tetragonal Ir₁₆Hf₁₅YbLa₈ (P4̄m2)
functional: r2SCAN
unit cell volume: 901.2 Å³
number of atoms in the cell: 40

monoclinic Cu₃BaSi₂ (C2/m)
functional: r2SCAN
unit cell volume: 427.4 Å³
number of formula units Z: 4